film of cubic SrS(100) on cubic Y3Al5O12(100) by r²SCAN+rVV10 with HSE06 band edges → valence offset (film less substrate) 2.24 eV, conduction offset (film less substrate) -0.590 eV
I-42d CuInSe2(101) on Fm-3m K2O(110) by r²SCAN+rVV10 with HSE06 band edges → valence offset (film less substrate) -0.244 eV, conduction offset (film less substrate) -2.72 eV
film of tetragonal GeO2(110) on hexagonal MoS2(0001) by r²SCAN+rVV10 with HSE06 band edges → valence offset (film less substrate) -3.75 eV, conduction offset (film less substrate) -1.45 eV
film of tetragonal CuInSe2(103) on tetragonal AgInS2(103), coincidence cell 3 by r²SCAN+rVV10 with HSE06 band edges (remark: not checked against measurements) → valence offset (film less substrate) 0.57 eV, conduction offset (film less substrate) -0.14 eV
film of hexagonal WS2(0001) on palmierite-type Sr3V2O8(0001) by r²SCAN+rVV10 with HSE06 band edges → valence offset (film less substrate) 0.371 eV, conduction offset (film less substrate) -3.36 eV
I41/amd CaCrO4(110) on Pnma CaH2(001) by r²SCAN+rVV10 with HSE06 band edges → valence offset (film less substrate) -2.71 eV, conduction offset (film less substrate) -3.28 eV
film of hexagonal ZnO(11-20) on orthorhombic Bi2SiO5(100) by r²SCAN+rVV10 with HSE06 band edges → valence offset (film less substrate) 0.426 eV, conduction offset (film less substrate) -0.790 eV
film of cuprite Cu2O(110) on skutterudite IrAs3(110) by r²SCAN+rVV10 with HSE06 band edges → valence offset (film less substrate) -1.27 eV, conduction offset (film less substrate) -0.05 eV
P3221 SiO2(10-10) on R-3m Sr3V2O8(0001) by r²SCAN+rVV10 with HSE06 band edges → valence offset (film less substrate) -0.62 eV, conduction offset (film less substrate) 2.01 eV
film of pyrochlore Ca2Ta2O7(110) on cubic CdS(110) by r²SCAN+rVV10 with HSE06 band edges → valence offset (film less substrate) 0.33 eV, conduction offset (film less substrate) 1.93 eV
film of tetragonal Ba2SnO4(001) on cubic GeTe(100) by r²SCAN+rVV10 with HSE06 band edges → valence offset (film less substrate) -4.41 eV, conduction offset (film less substrate) -0.27 eV
film of 1:2 ordered perovskite Ba3MgNb2O9(11-20) on cubic InP(110) by r²SCAN+rVV10 with HSE06 band edges → valence offset (film less substrate) -2.74 eV, conduction offset (film less substrate) 0.13 eV
film of fergusonite GdNbO4(110) on anti-Ruddlesden–Popper Ca4Bi2O(001) by r²SCAN+rVV10 with HSE06 band edges (remark: 4f levels left out) → valence offset (film less substrate) -4.67 eV, conduction offset (film less substrate) -0.405 eV
film of tetragonal CuInSe2(101) on tetragonal ZnSnP2(101), coincidence cell 2 by hybrid DFT (HSE06) (remark: this method missed its lab check) → valence offset (film less substrate) -0.10 eV, conduction offset (film less substrate) -1.09 eV
film of tetragonal BaO2(001) on rhombohedral Ba3As2O8(01-12) by r²SCAN+rVV10 with HSE06 band edges → valence offset (film less substrate) 1.68 eV, conduction offset (film less substrate) -0.73 eV
film of hexagonal Na3As(0001) on cubic Xe(111) by r²SCAN+rVV10 with HSE06 band edges → valence offset (film less substrate) 5.26 eV, conduction offset (film less substrate) -0.991 eV
Fm-3m MgO(100) on F-43m InAs(100), fit 3 by r²SCAN+rVV10 with HSE06 band edges → valence offset (film less substrate) -2.98 eV, conduction offset (film less substrate) 3.43 eV
film of tetragonal PbTiO3(100) on cubic CdS(110) by r²SCAN+rVV10 with HSE06 band edges → valence offset (film less substrate) -0.650 eV, conduction offset (film less substrate) 0.0976 eV
film of cubic SrS(100) on cubic SiGe(110) by r²SCAN+rVV10 with HSE06 band edges → valence offset (film less substrate) -2.40 eV, conduction offset (film less substrate) 0.00 eV
film of tetragonal Ga2AsP(100) [zincblende (110)] on tetragonal ZnSiAs2(110) by r²SCAN+rVV10 with HSE06 band edges (remark: not checked against measurements) → valence offset (film less substrate) -0.04 eV, conduction offset (film less substrate) 0.03 eV
F-43m GaP(110) on Pnma SnS(100), fit 2 by r²SCAN+rVV10 with HSE06 band edges → valence offset (film less substrate) -0.773 eV, conduction offset (film less substrate) 0.211 eV
film of monoclinic PbTi3O7(101) on X1-La2SiO5(100) by r²SCAN+rVV10 with HSE06 band edges → valence offset (film less substrate) 0.36 eV, conduction offset (film less substrate) -2.59 eV
P-4m2 InGaSb2(001) [zincblende (100)] on I-4 InPS4(100) by r²SCAN+rVV10 with HSE06 band edges → valence offset (film less substrate) 2.01 eV, conduction offset (film less substrate) -1.34 eV
film of trigonal CaMg2Sb2(0001) on tetragonal CuGaSe2(110) by r²SCAN+rVV10 with HSE06 band edges → valence offset (film less substrate) 0.449 eV, conduction offset (film less substrate) 0.259 eV